Simulation summary

We ran PBE on cubic In4Sb3P (#215) (remark: doubtful: it includes the strain energy of another functional's geometry) and found that its InP–InSb mixing energy (F-43m endmembers as reference) is 35.44 meV per atom.